First-principles data

compound, symmetry, method, result
MoW2Nb, "F-43m, #216", rSCAN, volume of the unit cell (16 atoms) 259.4 Å³
Y2Ca3O6, "P-3m1, #164", r²SCAN, cell volume V (11 atoms) 152.9 Å³
PtRhGe2, "Pmn2_1, #31", PBEsol, volume of the conventional unit cell (8 atoms) 123.9 Å³
AgSbS2, P21/m, r²SCAN+rVV10, unit cell volume 175.7 Å³; number of atoms in the cell 8
YCo3O6, C2/c, r²SCAN, unit cell volume 429.2 Å³; number of atoms in the cell 40
HfZrN2O, I4mm, r²SCAN, unit cell volume (Z = 2) 174.8 Å³
BeCaO2, "Cmcm, #63", r²SCAN, unit-cell volume (Z = 4) 220.3 Å³
CoHf4P, "P4/mcc, #124", MACE-MPA-0 (machine-learned potential), unit cell volume (12 atoms) 214.7 Å³
Co6TiGe6, "P6/mmm, #191", PBEsol, volume of the unit cell 162.0 Å³; number of formula units Z 1; volume per atom 12.46 Å³
AlGaN2, "R3m, #160", r²SCAN, volume of the unit cell (hexagonal axes) 261.6 Å³; number of atoms in the cell 24
IrAu, P-6m2, PBE, unit cell volume 32.21 Å³; number of atoms in the cell 2
B1 CaO, -, PBE, unit cell volume (Z = 4) 113.3 Å³
fluorite-type Ga2Au, -, PBE, volume of the unit cell (12 atoms) 239.3 Å³
BiCsTe2, "R3m, #160", vdW-DF3-opt1, "volume of the conventional unit cell (hexagonal axes, 12 atoms) 478.5 Å³; volume per atom 39.88 Å³"
PdTa2S6, C2/m, r²SCAN+rVV10, conventional cell volume (Z = 2) 351.0 Å³
CaPd2AgZn2, P-3m1, LDA, unit-cell volume 101.1 Å³; number of formula units Z 1
CoAuS2, "P6_3/mmc, #194", r²SCAN, conventional cell volume 134.8 Å³; number of atoms in the cell 8
RhNb3, "Fm-3m, #225", r²SCAN, unit cell volume (Z = 4) 267.1 Å³; volume per atom 16.69 Å³
cubic CaRuO3, Pm-3m, PBEsol, volume of the unit cell (Z = 1) 57.60 Å³; volume per atom 11.52 Å³
calcium-ferrite-type CaGa2O4, Pnma, r²SCAN, volume of the conventional unit cell 288.1 Å³; number of atoms in the cell 28; volume per atom 10.29 Å³
Zn2MgSm, "Fm-3m, #225", r²SCAN, unit cell volume 323.7 Å³; number of formula units Z 4
VRbF6, "Fm-3m, #225", r²SCAN, unit cell volume (Z = 4) 776.6 Å³; volume per atom 24.27 Å³
GeO2, "Cmcm, #63", HSE06, unit cell volume 258.0 Å³; number of atoms in the cell 24; volume per atom 10.75 Å³
SnZnSiO5, "C2/c, #15", rigid-ion Morse (force field), unit-cell volume 396.9 Å³; number of atoms in the cell 32